DFT results

SrAuSi (P213) was studied in r2SCAN, where its net magnetic moment equals 0.00 μB per formula unit.
Sc₂Co₉Ga (P4/mmm) was studied in PBEsol (remark: another spin order may be lower), where its net magnetic moment equals 10.86 μB per formula unit.
scandium monogermanide (Cmcm) was studied in r2SCAN, where its net magnetic moment equals 0.00 μB per formula unit.
Ag₃I₅ (C2) was studied in r2SCAN+rVV10, where its magnetic moment per formula unit equals 0.00 μB.